Computed values

FrCuAmS3 (Cmcm, #63); r²SCAN+rVV10; mean Bader effective charge QB of Fr 0.83 e; mean Bader effective charge QB of Cu 0.52 e; mean Bader effective charge QB of Am 1.75 e; mean Bader effective charge QB of S -1.03 e
Mn2Te2Se (R-3m, #166); r²SCAN+rVV10; absorptive part of the interband relative permittivity at 3 eV 7.5; absorptive part of the interband relative permittivity at 5 eV 6.7
YCuAl (Pnma, #62); DFT-r2SCAN; absorptive part of the interband relative permittivity at 3 eV 8.7; absorptive part of the interband relative permittivity at 5 eV 8.6
Zr4NiIr (I422, #97); DFT-r2SCAN; hyperbolic bandwidth 0.00 eV; mean imaginary part of the interband dielectric function from 800 to 2500 nm 54
Sc3CuGa3 (C2/m, #12); DFT-r2SCAN; hyperbolic bandwidth 0.00 eV; mean imaginary part of the interband dielectric function from 800 to 2500 nm 39
CuSi (Immm, #71), at 7.5 GPa; DFT-HSE06; calculated band gap Eg 0.00 eV
CoPdPt3 (C2/m, #12); DFT-r2SCAN; slope of ln(magnetic moment) vs. ln(volume) 0.30; incompressibility K 227 GPa
magnesium arsenide (Ia-3, #206), substitutional Ge on the As site (GeAs), site 8a at 0 0 0; r²SCAN with HSE06 band edges; acceptor ionization energy (0/-) 0.83 eV; Ec − ε(0/-) 1.22 eV
CsAg2ScP2O8 (P-3m1); DFT-PBEsol; ΔHf -2.07 eV/atom
AlBNP (P3m1, #156), +0.75% biaxial strain in the (0001) plane; DFT-r2SCAN; atomic volume 11.6 Å³/atom
Dy3ReO7 (C222_1, #20); DFT-r2SCAN; me* along a 1.4 m_e; electron effective mass along [010] 15 m_e
TiCoH3 (Cmcm, #63); DFT-r2SCAN; bulk modulus K 151 GPa
SrLaMnTaO6 (Pc, #7); r²SCAN+U; abs(CQ) for La 53.6 MHz; highest zero-field quadrupole resonance frequency of the La nuclei 11.4 MHz; Vzz(Mn) 0.58 ×10²¹ V/m²; asymmetry parameter of the electric field gradient at Mn 0.94; abs(CQ) for Mn 4.61 MHz; highest zero-field quadrupole resonance frequency of the Mn nuclei 1.23 MHz
Cs5BiO (Immm); DFT-HSE06; calculated band gap Eg 0.67 eV
MgPd2Sb (P4/mmm, #123); DFT-r2SCAN; ratio of absorption cross-section to particle volume for a small sphere suspended in water at wavelengths of 400 to 700 nm 23 μm²/μm³; ratio of absorption cross-section to particle volume for a small sphere suspended in water at wavelengths of 700 to 1350 nm 5.6 μm²/μm³
aluminium vanadate (C2/m, #12), vanadium self-interstitial; DFT-HSE06 (remark: further charges may be stable); ε(4+/3+) − Ev 0.86 eV; Ec − ε(4+/3+) 3.02 eV; ε(3+/+) − Ev 2.17 eV; Ec − ε(3+/+) 1.70 eV
ZrAuCl6 (P-1), -3% biaxial strain in the (010) plane, other dimensions held; r²SCAN+D3(BJ); frequency of the lowest Γ-point optical mode (negative values denote imaginary frequencies) 60.88 cm^-1
VAs3O9 (Cc, #9); r²SCAN+U shifted to the HSE06 gap; photon energy hν at the 1 per micron onset of direct absorption 3.62 eV; calculated absorption onset relative to the band gap 0.24 eV; photon energy hν at the 10 per micron onset of direct absorption 5.55 eV; absorption coefficient at 589 nm from direct transitions 0.00 per μm; ideal solar cell efficiency for a 0.5 μm thick absorber with direct absorption only 0.6 %
K2In2RuO6 (C2/m, #12); DFT-r2SCAN; electron band mass 1.20 m_e
SrCa2IrO6 (P21/c); DFT-r2SCAN; mean Bader basin volume V_Bader of Sr 16.3 Å^3; mean Bader basin volume V_Bader of Ca 12.2 Å^3; mean Bader basin volume V_Bader of Ir 10.6 Å^3; mean Bader basin volume V_Bader of O 14.2 Å^3
NbAu (P4/nmm, #129); DFT-r2SCAN (remark: the magnetic order is undecided); maximum magnetic moment on an individual atom 0.40 Bohr magnetons; spontaneous magnetization 0.00 T; abs((N_↑ − N_↓)/(N_↑ + N_↓)) at EF 0.00 %; energy by which FM order is favored over the best competing order -3 meV per magnetic atom
Ca5Bi3O (I4/mcm, #140); DFT-r2SCAN; shear modulus of elasticity 18 GPa; tensile modulus 46 GPa
GaRu2O6 (P321, #150); DFT-r2SCAN; maximum magnetic moment on an individual atom 1.22 Bohr magnetons; spontaneous magnetization 0.00 T; abs((N_↑ − N_↓)/(N_↑ + N_↓)) at EF 0.00 %
Zn2GeSiN4 (P2_1, #4), CB electrons; HSE06 + spin-orbit coupling; (S²σ/τ)_max at T = 300 K 2.2 ×10¹⁰ W/(m K² s); (S²σ/τ)_max at T = 600 K 6.0 ×10¹⁰ W/(m K² s); (S²σ/τ)_max at T = 900 K 11 ×10¹⁰ W/(m K² s)